Computed values

ScSn2TaO6 in R3m; r2SCAN, of the electrons alone, at long wavelengths; refractive index n 2.350; optical birefringence 0.120
W2OsB2 in Immm; DFT-r2SCAN; volumetric mass density 17.05 g/cm3; ΔE vs. competing phases 69 meV per atom; E_coh per atom 7.52 eV atom⁻¹; DOS at the Fermi level 0.36 per eV per atom
Pd3P2Se6S2 in P-3m1; r2SCAN+rVV10; ε(0) 8.0
NiOs3Al4 in Im-3m; DFT-PBEsol; bulk modulus B 233 GPa
SrCu2O4 in Fmmm; DFT-r2SCAN; magnetic moment per atom 0.00 μ_B/atom
NbCo3B2 in P6/mmm; DFT-PBE; atomic volume 9.9 A^3/atom
Lu2Fe3Al in P63/mmc; DFT-r2SCAN; heat of formation -0.20 eV atom⁻¹
K4CrMoO8 in P21/m; G₀W₀@r2SCAN; theoretical minimum direct gap minus fundamental gap from G0W0, excluding exciton binding 0.03 eV
CaFe2Si2 in I4/mmm; DFT-PBE; heat of formation -0.45 eV atom⁻¹
RbNiO in Cmcm; DFT-r2SCAN; max. atomic moment 0.62 μ_B; saturation magnetization 0.00 T; min(E_non-FM) − EFM -9.9 meV per magnetic atom
MgCdS2 in P-4m2, +3% biaxial strain in the (001) plane; GW (G₀W₀@PBE); theoretical VBM–CBM gap 3.25 eV
PtCo2Si6 in Immm, neutral Pt interstitial, 36-atom cell, chemical potentials of the pure elements; PET-OMat-S (machine-learned potential); formation energy 0.25 eV
delafossite CuAlO2 in R-3m; TPSS; theoretical VBM–CBM gap 1.98 eV
Hf2MoSi2 in P4/mbm; DFT-r2SCAN; heat of formation -0.81 eV atom⁻¹
γ-TiAl in P4/mmm; PET-OMat-S (machine-learned potential); atomic volume 16.2 A^3/atom
Mg2Si in Fm-3m, -2.25% [110] uniaxial strain; DFT-HSE06 (remark: doubtful: the step to a band edge, which was taken from another method's bands, may not hold here); theoretical Eg^dir 2.503 eV [observed: unstrained Mg2Si (fluorite, Fm-3m): smallest direct gap 2.1 eV (Γ15 to Γ1 transition, from optical spectra)]